Computed values

[r2SCAN] LaOsO5 [C2/c]: cohesive energy with spin-orbit coupling = 5.70 eV/atom
[r2SCAN] Hf3TiO8 [I-42m]: cohesive energy with spin-orbit coupling = 7.43 eV/atom
[r2SCAN] Ta2La5O12 [No. 12]: cohesive energy with spin-orbit coupling = 7.16 eV/atom
[r2SCAN] LaTaN3 [C2/m]: cohesive energy with spin-orbit coupling = 6.49 eV/atom
[r2SCAN] AlPt3KO8 [No. 8]: cohesive energy with spin-orbit coupling = 4.63 eV/atom